Simulation summary

Compound & Space group & Theory & Volume of the unit cell (20 atoms) [Å³] \\
\hline
orthorhombic Hf3MnN & Cmcm & DFT-PBEsol & 303.7 \\